Calculated properties

Crystal; Space group; Theory; Total spin moment per formula unit [μB]
CuAlTeSe; Cc, monoclinic; DFT-r2SCAN; 0.00